We ran r²SCAN on BaCuZnGa2 (space group I-4m2) and found that its energy of formation is -0.31 eV/atom.
When Mo2GaC(0001) deposited on SrO(100) is calculated with r2SCAN+rVV10, the shortest distance across is 2.34 Å and the interface dipole is 3.31 eV.
We ran r²SCAN on Zn2Se3O8 (space group C2/c) (remark: elastically unstable) and found that its elastic constant (C44) is 11.5 GPa, its elastic constant (C55) is 31.4 GPa, its elastic constant (C66) is 2.9 GPa, its elastic constant (C15) is 2.0 GPa, its elastic constant (C25) is 1.2 GPa and its elastic constant (C35) is -1.2 GPa.
When Li2Ge3Br8 (space group C2/m) is calculated with r2SCAN+rVV10, the energy above hull is 23 meV/atom, the cohesive energy is 3.00 eV/atom and the density is 4.16 g/cm³.
When PdRh3Te8 (space group C2/m) is calculated with r2SCAN+rVV10, the colour CIELAB (L*) is 81, the colour CIELAB (a*) is -1, the colour CIELAB (b*) is 0.00 and the colour CIELAB (C*) is 1.
We ran r²SCAN on Na2SeO4 (space group Fddd) and found that its rms displacement at 298 K (Na, a) is 0.128 Å, its rms displacement at 298 K (Na, b) is 0.147 Å, its rms displacement at 298 K (Na, c) is 0.122 Å, its rms displacement at 298 K (Se, a) is 0.092 Å, its rms displacement at 298 K (Se, b) is 0.103 Å and its rms displacement at 298 K (Se, c) is 0.095 Å.
We ran r2SCAN+U on Na3Cr(AsO4)(CO3) (space group P21/m) and found that its volume is 12.4 Å³/atom.
We ran r2SCAN+rVV10 on CsKSiOS2 (space group P-1) and found that its energy above hull is 32 meV/atom, its cohesive energy is 4.38 eV/atom and its density is 2.94 g/cm³.
We ran DD-RSH-CAM on K on Ba's site in Ba3As2P4O16 (space group C2/c) (site 8f at 0.21 0.07 0.77) (remark: further charges may be stable) and found that its transition level above valence band (0/-1) is 2.03 eV and its transition level below conduction band (0/-1) is 6.36 eV.
When Hf8CN4 (space group R-3m) is calculated with r²SCAN, the shear modulus is 104 GPa, the Young's modulus is 267 GPa, the Poisson ratio is 0.28, the density is 13.3 g/cm³, the hydrostatic bulk modulus is 205 GPa and the universal anisotropy index is 0.43.
When hole transport in half-Heusler TiCoSb is calculated with r2SCAN + SOC (remark: The undoped crystal's own electrons and holes change the coefficient by 10 μV/K or more up to 10¹⁸ per cm³ at 900 K, and the second set's often at heavier doping and lower temperature too. Those values hang on the gap, and on giving electrons and holes the same relaxation time. HSE06 gives these bands a gap of 1.40 eV), the highest power factor over relaxation time (300 K) is 48 ×10¹⁰ W/(m K² s), the highest power factor over relaxation time (600 K) is 110 ×10¹⁰ W/(m K² s) and the highest power factor over relaxation time (900 K) is 130 ×10¹⁰ W/(m K² s).
We ran r²SCAN on a random solid solution of Ru0.5Ge0.5O2 (space group P42/mnm) and found that its mean sizes of spin moments in atomic spheres (Ru) is 0.96 μB.
We ran r2SCAN+U+rVV10 on NaV2Br6 (space group C2/m) and found that its electrons per atom (filled shells, V 3d) is 3.5, its band centre from the Fermi level (filled shells, V 3d) is -1.73 eV, its electrons per atom (filled shells, Br 4p) is 5.5 and its band centre from the Fermi level (filled shells, Br 4p) is -3.04 eV.
We ran HSE on TiSiO4 (space group P21) and found that its mean distance from the Ti site to its 4 nearest neighbours is 1.798 Å.
We ran GGA-PBEsol on K3Tl4Te4 (space group Immm) and found that its bulk modulus is 22 GPa.
When CaAu2Se2 (space group P-3m1) (lattice parameters set to CaAg2Se2 values) is calculated with MACE-MPA-0 (machine-learned potential), the lowest optical phonon at the zone centre (negative if imaginary) is 27.55 cm⁻¹.
We ran AMSET without the carriers' screening of phonons (r2SCAN's bands fitted to HSE06's, with spin-orbit coupling) on LiSrSb (space group Pnma) and found that its mobility of holes at 900 K by AMSET is 18 cm²/(V s), its peak power factor with holes at 900 K by AMSET is 6.6 μW/(cm K²), its Seebeck coefficient with 10¹⁹ holes per cm³ at 900 K by AMSET is 333 μV/K, its peak figure of merit with holes at 900 K for an assumed lattice is 0.42, its mobility of holes at 900 K by AMSET along the second-best axis is 16 cm²/(V s) and its rate at which polar phonons scatter holes in the pure crystal at 900 K is 249.9 per ps.
We ran DD-PBE0 on SnGeSi2O8 (space group Immm) and found that its calculated band gap is 5.57 eV.
When BaPtGa (100) (space group P4/nmm) (9.3 Å slab) is calculated with GGA-PBEsol, the surface energy is 0.70 J/m2.
We ran r²SCAN on CoRuSb6 (space group C2/m) and found that its states at Fermi level with spin-orbit coupling is 0.58 per eV per atom.
We ran LDA+U on TiSn2O6 (space group P-31m) (lattice parameters set to ZrSn2O6 values) and found that its lowest optical phonon at the zone centre (negative if imaginary) is 77.54 cm⁻¹.
We ran HSE06 + SOC on hole transport in SnTeSe4 (space group P2/m) and found that its highest power factor over relaxation time (300 K) is 26 ×10¹⁰ W/(m K² s), its highest power factor over relaxation time (600 K) is 62 ×10¹⁰ W/(m K² s) and its highest power factor over relaxation time (900 K) is 86 ×10¹⁰ W/(m K² s).
When CdMnPoO6 (space group P-31c) is calculated with r2SCAN shifted to the HSE06 gap, the refractive index at 589 nm (across c) is 2.62 and the refractive index at 589 nm (along c) is 2.31.
When rock salt TlBr (space group Fm-3m) is calculated with r2SCAN and r2SCAN+rVV10, the static permittivity is 15.3. Experiment gives TlBr (Pm-3m) a static permittivity of 30.3 (298 K, 1 kHz to 10 MHz).